First-principles data

* FeCo3La4O12 (P-1, No. 2): r2SCAN+U Curie point Tc 294 K, magnetic transition temperature (MFA) 380 K, Curie-Weiss temperature θCW 332 K, spin-wave bandwidth 80 meV, spin-wave stiffness 241 meV Å², exchange stiffness coefficient 3.8 pJ/m
* IrSnCrO6 (P42nm, No. 102): r2SCAN Curie point Tc 339 K, magnetic transition temperature (MFA) 415 K, Curie-Weiss temperature θCW 415 K, spin-wave bandwidth 123 meV
* Al2Cr2V3 (R-3m, No. 166): r2SCAN Curie point Tc 1270 K, magnetic transition temperature (MFA) 2030 K, Curie-Weiss temperature θCW -1890 K, spin-wave bandwidth 822 meV
* V5Co (Cmmm): r2SCAN Curie point Tc 172 K, magnetic transition temperature (MFA) 235 K
* RuScLaO6 (P312, No. 149): r2SCAN Curie point Tc 246 K, magnetic transition temperature (MFA) 316 K, Curie-Weiss temperature θCW 316 K, spin-wave bandwidth 129 meV
* LiBaVF6 (C2): r2SCAN+U Curie point Tc 0.32 K, magnetic transition temperature (MFA) 0.40 K, Curie-Weiss temperature θCW 0.40 K, spin-wave bandwidth 0.17 meV, spin-wave stiffness 0.64 meV Å², exchange stiffness coefficient 0.00 pJ/m